Calculated properties

Crystal & Symmetry & Method & Result \\
\hline
monoclinic LuBi$_{24}$Ga$_{7}$O$_{48}$ & #8 & r2SCANh & volume of the conventional unit cell (Z = 2) 2533 Å³ \\
hexagonal TaCuSi & #189 & r²SCAN & volume of the conventional unit cell 124.9 Å³; number of formula units Z 3 \\
monoclinic LiAuF$_{4}$ & #14 & r2SCAN+rVV10 & volume of the conventional unit cell 148.7 Å³; number of atoms in the cell 12 \\
tetragonal MgSc$_{2}$ZrO & #123 & MACE-MPA-0 (machine-learned potential) & volume of the conventional unit cell (Z = 1) 93.11 Å³ \\